MgZn$_2$S$_3$ (Cmc2$_1$) by r²SCAN, harmonic -> ratio of the lowest phonon gap's upper edge to its lower (1 if there is no gap) by r2SCAN 1.15, zero-point energy by r2SCAN 41.7 meV per atom, vibrational entropy at 298 K by r2SCAN 168.0 J/(mol K)
Nb$_2$Pd$_9$Cu (P4/mmm) by DFT-r2SCAN -> energy above hull 5 meV/atom, cohesive energy 4.82 eV/atom, states at Fermi level 0.30 per eV per atom, unenhanced Sommerfeld coefficient 8.4 mJ/(mol K²), density 11.17 g/cm³
KGa(SeO$_3$)$_2$ (Pnma) by DFT-r2SCAN -> isochoric heat capacity (50 K) 41 J/(mol K), isochoric heat capacity (100 K) 95 J/(mol K), isochoric heat capacity (200 K) 157 J/(mol K), isochoric heat capacity (298 K) 191 J/(mol K), isochoric heat capacity (600 K) 230 J/(mol K), isochoric heat capacity (1000 K) 242 J/(mol K)
W$_2$RuIr (Pmma) by DFT-r2SCAN -> energy above hull 90 meV/atom, cohesive energy 7.45 eV/atom, states at Fermi level 0.73 per eV per atom, unenhanced Sommerfeld coefficient 6.84 mJ/(mol K²), density 18.53 g/cm³, formation energy with spin-orbit coupling -0.105 eV/atom
In$_2$TeSe (P4mm) by r²SCAN+rVV10 -> energy above hull 95 meV/atom, cohesive energy 3.08 eV/atom, states at Fermi level 0.38 per eV per atom, unenhanced Sommerfeld coefficient 3.56 mJ/(mol K²), density 6.58 g/cm³, formation energy with spin-orbit coupling -0.447 eV/atom
Fe5Si (P-3m1) by DFT-r2SCAN -> energy above hull 1 meV/atom, cohesive energy 4.82 eV/atom, states at Fermi level 0.64 per eV per atom, unenhanced Sommerfeld coefficient 9.06 mJ/(mol K²), density 7.42 g/cm³
La$_2$Pt$_4$AgZn$_3$ (P$\bar{4}$m2) by DFT-r2SCAN -> energy above hull 55 meV/atom, cohesive energy 4.59 eV/atom, states at Fermi level 0.43 per eV per atom, unenhanced Sommerfeld coefficient 10.2 mJ/(mol K²), density 11.59 g/cm³, formation energy with spin-orbit coupling -0.779 eV/atom
ZnCr$_5$Se$_8$ (F$\bar{4}$3m) by DFT-r2SCAN -> energy above hull 27 meV/atom, cohesive energy 3.62 eV/atom, states at Fermi level 0.40 per eV per atom, unenhanced Sommerfeld coefficient 13.3 mJ/(mol K²), density 5.38 g/cm³
Ru$_2$NiAl$_3$ (P4/mmm) by PBEsol+DMFT -> electronic heat capacity coefficient γ 7.764 mJ/(mol K²)
ScHf$_3$As$_4$ (I4/mmm) by DFT-r2SCAN -> energy above hull 48 meV/atom, cohesive energy 5.54 eV/atom, states at Fermi level 0.36 per eV per atom, unenhanced Sommerfeld coefficient 6.88 mJ/(mol K²), density 9.23 g/cm³, formation energy with spin-orbit coupling -1.216 eV/atom
Ba$_2$BiAs (Cmcm) by r²SCAN+rVV10 -> energy above hull 76 meV/atom, cohesive energy 3.65 eV/atom, states at Fermi level 0.13 per eV per atom, unenhanced Sommerfeld coefficient 1.24 mJ/(mol K²), density 6.23 g/cm³, formation energy with spin-orbit coupling -1.139 eV/atom
B–Al–Si–O glass (15.8 at.% B, 15.4 at.% Al, 7.3 at.% Si and 61.5 at.% O) by r²SCAN+rVV10 (remark: a learned potential made the glass) -> vibrational entropy at 300 K 1.60 k_B per atom, zero-point energy 109 meV/atom
Li$_4$Mg$_2$HgGa (P$\bar{4}$m2) by DFT-r2SCAN -> energy above hull 7 meV/atom, cohesive energy 1.90 eV/atom, states at Fermi level 0.29 per eV per atom, unenhanced Sommerfeld coefficient 5.44 mJ/(mol K²), density 4.07 g/cm³, formation energy with spin-orbit coupling -0.291 eV/atom
rammelsbergite (NiAs2) (Pnnm) by PET-OMAD-S (machine-learned potential) -> lowest optical phonon at the zone centre (negative if imaginary) 112.2 cm⁻¹, mean linear thermal expansion coefficient at 300 K 9.221 10⁻⁶/K, mean Grüneisen parameter at 300 K 1.387, heat capacity at constant pressure at 300 K 70.11 J/(mol K), entropy at 298.15 K 89.61 J/(mol K)
RbCaFe$_4$As$_4$ (P4/mmm) by DFT-r2SCAN -> energy above hull 25 meV/atom, cohesive energy 3.76 eV/atom, states at Fermi level 0.56 per eV per atom, unenhanced Sommerfeld coefficient 13.2 mJ/(mol K²), density 5.23 g/cm³
Sr2Ga2S5 (Pbca) by DFT-r2SCAN -> vibrational entropy (50 K) 30.6 J/(mol K), vibrational entropy (100 K) 94.5 J/(mol K), vibrational entropy (200 K) 205.2 J/(mol K), vibrational entropy (298 K) 283.5 J/(mol K), vibrational entropy (600 K) 432.9 J/(mol K), vibrational entropy (1000 K) 545.4 J/(mol K)
B2 nickel monoaluminide (NiAl) (Pm$\bar{3}$m) by PBEsol+DMFT -> electronic heat capacity coefficient γ 1.990 mJ/(mol K²)
GdTiGe (P4/nmm) by DFT-r2SCAN -> energy above hull 6 meV/atom, cohesive energy 4.99 eV/atom, states at Fermi level 0.34 per eV per atom, unenhanced Sommerfeld coefficient 2.40 mJ/(mol K²), density 7.17 g/cm³
RuRh$_5$ (Cmmm) by DFT-r2SCAN -> energy above hull 13 meV/atom, cohesive energy 5.57 eV/atom, states at Fermi level 1.10 per eV per atom, unenhanced Sommerfeld coefficient 15.60 mJ/(mol K²), density 12.46 g/cm³
ZrPdGe (Pnma) by DFT-r2SCAN -> vibrational entropy (50 K) 7.5 J/(mol K), vibrational entropy (100 K) 30.9 J/(mol K), vibrational entropy (200 K) 71.1 J/(mol K), vibrational entropy (298 K) 98.4 J/(mol K), vibrational entropy (600 K) 149.1 J/(mol K), vibrational entropy (1000 K) 187.2 J/(mol K)
MgCdS$_2$ (R3m) by DFT-r2SCAN -> vibrational entropy (50 K) 16.4 J/(mol K), vibrational entropy (100 K) 42.4 J/(mol K), vibrational entropy (200 K) 88.8 J/(mol K), vibrational entropy (298 K) 122.8 J/(mol K), vibrational entropy (600 K) 188.8 J/(mol K), vibrational entropy (1000 K) 238.8 J/(mol K)
Ti$_4$Ru (R$\bar{3}$m) by DFT-r2SCAN -> energy above hull 0.0 meV/atom, cohesive energy 5.35 eV/atom, states at Fermi level 0.86 per eV per atom, unenhanced Sommerfeld coefficient 10.10 mJ/(mol K²), density 6.10 g/cm³
CoPdZn$_2$N (P4/mmm) by PBEsol+DMFT -> electronic heat capacity coefficient γ 11.315 mJ/(mol K²)
HfNb3C2N2 (Cm) by PBEsol+DMFT -> electronic heat capacity coefficient γ 7.856 mJ/(mol K²)